We ran r2SCAN with HSE06 band edges on a largely disordered IrMg electrode on amorphous HfO₂, with 4.5 O/nm² at the interface (remark: a learned potential made the glass; doubtful) and found that its φBp is 3.724 eV.
We ran r2SCAN with HSE06 band edges on a largely disordered Hf₃Be electrode on amorphous HfO₂, with 4.5 O/nm² at the interface (remark: a learned potential made the glass; doubtful) and found that its φBp is 4.627 eV.
We ran r2SCAN with HSE06 band edges on Sr3Mo on amorphous ZrO2 (remark: a learned potential made the glass; doubtful) and found that its φBp is 4.312 eV.
When a crystalline WZr electrode on amorphous ZrO₂, with 7 O/nm² at the interface is calculated with r2SCAN with HSE06 band edges (remark: a learned potential made the glass; doubtful), the φBp is 4.212 eV.